Crystal & Space group & Method & Remark & Result \\
\hline
RhCoRu2Ni2 & Cm, #8 & LDA & another spin order may be lower & magnetic moment 1.51 μB per formula unit \\
GdZnAsO & P4/nmm & GGA-PBEsol & other calculations of this phase find no net moment & net moment per formula unit 7.0 μB \\
MnOF & Pmn21, #31 & r2SCAN+rVV10 & - & net magnetic moment 0.00 μB per formula unit \\
Ga2S3 & P21, #4 & r2SCAN+rVV10 & - & net moment per formula unit 0.00 μB \\
HP-clinoenstatite MgSiO3 & - & r2SCAN0 & - & magnetic moment per formula unit 0.00 μB \\
UAs2 & P4/nmm, #129 & GGA-PBEsol & in its own antiferromagnetic order & net magnetic moment 0.00 μB/formula unit \\
NpCuPO & P4/nmm, #129 & SCAN+rVV10 & other calculations of this phase find no net moment & magnetic moment per formula unit 3.05 μB \\
WNi6Zn & Cmmm & r²SCAN & the magnetic order is undecided & total spin moment 0.71 μB/formula unit \\
Mg2CuAs2O8 & P-1 & r²SCAN & other calculations of this phase find no net moment & magnetic moment 1.00 μB/formula unit \\
Sc11Ru4 & Fm-3m, #225 & r²SCAN & - & net magnetic moment 0.00 μB per formula unit \\
W3Ru3Cd & Pbcm, #57 & r²SCAN & - & net magnetic moment 0.00 μB per formula unit \\
LaLuS3 & Pnma & GGA-PBE & - & magnetic moment 0.00 μB/formula unit \\
Y4N3 & I4/mmm, #139 & r²SCAN & - & net magnetic moment 0.00 μB/formula unit \\
MoCo3Ni4 & I4/mmm, #139 & GGA-PBEsol & - & total spin moment 4.74 μB/formula unit \\
Ag2PbSiS4 & I-42m & r2SCAN+rVV10 & - & magnetic moment per formula unit 0.00 μB \\
SrCa3Mg4Si4 & P-6m2, #187 & r²SCAN & - & net magnetic moment 0.00 μB/formula unit \\